Task: estimate the r2SCAN+rVV10 result for the (10-11) facet of La5Sb3Br (P6_3/mcm) (terminated by Br over La and, on the other side, terminated by La over Sb).
Answer: avg. surface energy γs 0.99 J/m2 and mean tensile surface stress averaged over in-plane directions 0.7 N/m

Task: estimate the r²SCAN result for the (10-14) facet of Ba3Gd4O9 (R3) (terminated by O over Ba and, on the other side, terminated by Gd over O).
Answer: avg. surface energy γs 1.05 J/m2 and mean tensile surface stress averaged over in-plane directions 0.5 N/m

Task: estimate the r²SCAN result for the (0001) facet of Y3Ag2Al7 (R-3m) (terminated by YAg2 over 3 Al and, on the other side, terminated by 3 Al over Y).
Answer: avg. surface energy γs 1.25 J/m2 and mean tensile surface stress averaged over in-plane directions 1.5 N/m

Q: What does r²SCAN give for the (001) facet of Sm2BiO2 (I4/mmm) (terminated by Sm over 2 O and, on the other side, terminated by Bi over Sm)?
A: The avg. surface energy γs is 1.29 J/m2 and the mean tensile surface stress averaged over in-plane directions is -0.4 N/m.